Computed values

Crystal & Symmetry & Theory & Result \\
\hline
NaAgBaCrV2O8 & No. 156 & r2SCAN & volume of the unit cell (14 atoms) 188.5 Å³ \\
RuInSi2P5 & P1 & r2SCAN & volume of the unit cell (9 atoms) 159.7 Å³ \\
MgAgS2O6 & No. 12 & HSE06 & volume of the unit cell (Z = 2) 271.6 Å³ \\
ZrI3 & No. 59 & r2SCAN+D3 & volume of the unit cell 621.6 Å³; number of atoms in the cell 16 \\
ScLuO3 & No. 187 & r2SCAN+D3(BJ) & volume of the unit cell 79.09 Å³; number of formula units Z 1 \\
Be2CuScTe4 & No. 121 & PBEsol & volume of the unit cell (16 atoms) 410.3 Å³ \\
Pd4In & No. 74 & r2SCAN & volume of the unit cell 319.6 Å³; number of atoms in the cell 20 \\
LaMoO4 & No. 15 & r2SCAN0 & volume of the unit cell (Z = 4) 325.4 Å³ \\